compound; symmetry; method; magnetic moment [μB/formula unit]
Cr5Ga3; I4/mcm; r2SCAN; 0.00
InNb4O5F; P4/mmm; r2SCAN; 0.00
Ba2HfZrO6; Fm-3m; r2SCAN; 0.00
AgBi3Te4Br2; C2/m; r²SCAN+rVV10; 0.00